DFT results

ZnTe(110) with a LiF(100) overlayer, fit 2; r2SCAN+rVV10 with HSE06 band edges; valence offset (film less substrate) -4.16 eV; conduction offset (film less substrate) 5.66 eV
Ruddlesden–Popper NaNdTiO4 (P4/nmm, no. 129), Nd antisite on the Na site (Nd_Na), defect formation energy minimized over growth conditions; r2SCAN with HSE06 band edges (remark: further charges may be stable; The perfect crystal gains by a distortion that a defect or a carrier set off in another calculation, so it is probably unstable at 0 K, and these numbers are for the undistorted form); formation energy with Fermi level at valence band top (charge +2) -7.35 eV
Mg2SeS (R-3m, no. 166); r2SCAN; electron mass (in the ab plane) 0.33 m_e; electron mass (along c) 0.34 m_e
I-42d CuGaSe2(103) on I-42d AgAlS2(103); HSE06 (remark: not checked against measurements); valence offset (film less substrate) 1.18 eV; conduction offset (film less substrate) -0.64 eV
YbRu3B2 (11-20) (P6/mmm, no. 191), terminated by a half-occupied layer of Ru, with YbRuB2 beneath; r2SCAN; tensile surface stress averaged over directions 0.4 N/m
hexagonal Mg3BN3 (11-20); r2SCAN+rVV10; surface energy 1.32 J/m²
Mg4VRh5 (P4/mmm); r2SCAN; states at the Fermi level 0.52 per eV per atom
wurtzite GaN, Sn–vacancy complex (Sn_Ga–V_Ga); HSE06; binding energy (positive if they attract) (Sn_Ga(+1) + v_Ga(0) → Sn_Ga–v_Ga(+1)) 0.33 eV; binding energy (positive if they attract) (Sn_Ga(+1) + v_Ga(-1) → Sn_Ga–v_Ga(0)) 0.87 eV; binding energy (positive if they attract) (Sn_Ga(+1) + v_Ga(-2) → Sn_Ga–v_Ga(-1)) 1.17 eV; binding energy (positive if they attract) (Sn_Ga(+1) + v_Ga(-3) → Sn_Ga–v_Ga(-2)) 1.47 eV
Nb3Se2 (R-3m, no. 166); r2SCAN; formation energy -0.28 eV per atom
hexagonal La2O3 (P-3m1, no. 164), Ge–H complex (Ge_La–H_i); r2SCAN (remark: the host may rearrange around Ge_La–H_i(0)); metastable transition level above valence band (+1/0) 1.78 eV; metastable transition level above valence band (0/-1) 3.92 eV
Ti3Pt4Bi4 (I-42m, no. 121); r2SCAN; volume 22.8 Å³ per atom
Na3TlY2O6 (C2/m, no. 12); r2SCAN; calculated band gap 2.50 eV
Y3Si5/Si(110) interface, with Al segregation; r2SCAN with HSE06 band edges (remark: this method failed its lab check); electron barrier 0.54 eV; hole barrier 0.58 eV
PbSi5 (Fmm2, no. 42); r2SCAN; longest distance from Si to its first shell of neighbours 2.611 Å
α-Zn2V2O7 (C2/c); r2SCAN; bulk over shear modulus 1.94; longitudinal sound speed 5.13 km/s; transverse sound speed 2.84 km/s; mean sound speed 3.16 km/s; Debye temperature 399 K; minimum lattice thermal conductivity 1.1 W/(m K)
KLiF2 (P4/nmm); r2SCAN; hole mass (in the ab plane) 1.6 m_e
Ga4Te3Se3 (P1, no. 1); PBEsol; lowest optical phonon at the zone centre (negative if imaginary) 42.24 cm⁻¹
PtGa2SiS6 (P42/m); r2SCAN+rVV10; volume 20.2 Å³ per atom
BaCdSbF (P4/nmm, no. 129); HSE06 + SOC; undoped Seebeck coefficient with scattering by density of states (600 K) -470 μV/K; undoped Seebeck coefficient with scattering by density of states (900 K) -347 μV/K
Zr3SnO8 (I-42m, no. 121), p-type carriers; r2SCAN + SOC; Seebeck coefficient at 300 K (doping 1e+18 per cm³) 727 μV/K; Seebeck coefficient at 300 K (doping 1e+19 per cm³) 530 μV/K; Seebeck coefficient at 300 K (doping 1e+20 per cm³) 340 μV/K; Seebeck coefficient at 300 K (doping 1e+21 per cm³) 186 μV/K
Ag2MgSiSe3S (Cm), N on S's site; r2SCAN with HSE06 band edges (remark: further charges may be stable); unpaired electrons (charge 0) 1; unpaired electrons (charge -1) 0.00
(NH3OH)C3H2O2N9 (P1, no. 1); r2SCAN+rVV10; electron mass (at 3° from a) 5.3 m_e; electron mass (at 17° from b) 10 m_e; electron mass (at 16° from the normal to the ab plane) 20 m_e
Cs2KRbCa4Sb4 (I4mm, no. 107), uniaxial strain ε = -0.5% along [100]; MACE-MPA-0 (machine-learned potential); volume 41.0 Å³ per atom
LaRuH5 (Immm); r2SCAN shifted to the HSE06 gap; refractive index at long wavelengths 2.65; electronic permittivity 7.01; refractive index at 589 nm 2.93; birefringence at long wavelengths 0.235; birefringence at 589 nm 0.342; onset of direct absorption at 1 per μm 2.17 eV